Simulation summary

quadruple perovskite Cu3Fe4HoO12, 300 K by r²SCAN+U -> isotopically pure lattice thermal conductivity 2.4 W/(m K), isochoric heat capacity 3.18 MJ/(m³ K), heat capacity weighted anharmonic linewidth percent of frequency 4.2, cubic forces at classical thermal displacements percent of harmonic 14